First-principles data

compound, space group, theory, result
AsSeO, "I4/mmm, tetragonal", MACE-MPA-0 (machine-learned potential), unit cell volume (Z = 4) 204.5 Å³
divanadium carbide, "Pbcn, orthorhombic", r²SCAN, volume of the conventional unit cell (Z = 4) 129.5 Å³; volume per atom 10.79 Å³